Simulation summary

F6 In1 K2 Na1 in Fm$\bar{3}$m | GGA-PBEsol | unit cell volume: 631.3 Å³ | number of formula units Z: 4
C$_{16}$H$_{18}$Se$_2$ in P$\bar{1}$ | r²SCAN+rVV10 | unit cell volume: 695.5 Å³ | number of atoms in the cell: 72